PET-OMat-S+D3(BJ) (machine-learned potential) run on monoclinic InSbSe (Cm, No. 8) finished: unit-cell volume = 395.1 Å³, number of formula units Z = 4
PET-OMat-S+D3(BJ) (machine-learned potential) run on monoclinic BaC₂ (C2/c, No. 15) finished: unit-cell volume (12 atoms) = 279.0 Å³
r²SCAN run on triclinic Ca₇In₂O₁₀ (P-1, No. 2) finished: unit-cell volume (Z = 1) = 264.9 Å³
SevenNet-l3i5 (machine-learned potential) run on tetragonal InLaOY₂ (P4/mmm, No. 123) finished: unit-cell volume (5 atoms) = 117.5 Å³, volume per atom = 23.49 Å³
r²SCAN run on cubic AlAu₄ (P2₁3, No. 198) finished: unit-cell volume = 339.6 Å³, number of formula units Z = 4, volume per atom = 16.98 Å³
DFT-LDA run on tetragonal CoGe₃Ni₁₂ (P4/mmm, No. 123) finished: unit-cell volume (16 atoms) = 167.8 Å³
r²SCAN run on La2CrO6 (P-1) finished: unit-cell volume = 519.5 Å³, number of formula units Z = 4
OFR2 run on orthorhombic AsMgNi₂P (Fmm2, No. 42) finished: unit-cell volume = 282.7 Å³, number of atoms in the cell = 20
r²SCAN+rVV10 run on hexagonal Bi₆La₂NiS₂SrY₅ (P6₃mc, No. 186) finished: unit-cell volume (34 atoms) = 979.9 Å³, volume per atom = 28.82 Å³
GGA-PBEsol run on monoclinic N₄TaW₃ (Pm, No. 6) finished: unit-cell volume (8 atoms) = 94.96 Å³
r²SCAN run on monoclinic GaS₈Zr₅ (C2/m, No. 12) finished: unit-cell volume = 615.2 Å³, number of atoms in the cell = 28
r²SCAN+rVV10 run on monoclinic Al₂CoS₄ (P2₁/m, No. 11) finished: unit-cell volume (Z = 2) = 269.6 Å³
HSE run on monoclinic CdGeO₅Zr (C2/c, No. 15) finished: unit-cell volume = 459.8 Å³, number of formula units Z = 4, volume per atom = 14.37 Å³
PET-OMAD-S (machine-learned potential) run on bcc Ba finished: unit-cell volume = 116.8 Å³, number of atoms in the cell = 2
PBE+D3(BJ) run on 2H-Se₂W finished: unit-cell volume = 119.2 Å³, number of atoms in the cell = 6
r²SCAN run on orthorhombic CoMoTi₃V₃ (Fmm2, No. 42) finished: unit-cell volume (Z = 8) = 917.5 Å³
r²SCAN run on tetragonal AsCu₂LaSi (I4mm, No. 107) finished: unit-cell volume (10 atoms) = 177.1 Å³
HSE run on monoclinic Bi₂LiO₆Sb (P2/c, No. 13) finished: unit-cell volume = 306.0 Å³, number of atoms in the cell = 20
r²SCAN run on Sc3InO6 (Pcca) finished: unit-cell volume (Z = 8) = 976.8 Å³
r²SCAN run on Sc2Bi2N (P-3m1) finished: unit-cell volume (Z = 1) = 110.8 Å³
GGA-PBEsol run on trigonal F₆MoSr (P312, No. 149) finished: unit-cell volume = 135.0 Å³, number of formula units Z = 1, volume per atom = 16.88 Å³
GGA-PBE run on orthorhombic Cr₂Sc₃Si₃ (Cmcm, No. 63) finished: unit-cell volume = 541.8 Å³, number of atoms in the cell = 32, volume per atom = 16.93 Å³
PET-OMAD-S (machine-learned potential) run on rhombohedral AlBN₁₀Sc₈ (R-3m, No. 166) finished: unit-cell volume (hexagonal axes) = 615.9 Å³, number of formula units Z = 3, volume per atom = 10.27 Å³
SevenNet-l3i5 (machine-learned potential) run on Ba2SrIrS6 (Fm-3m) finished: unit-cell volume = 1073 Å³, number of formula units Z = 4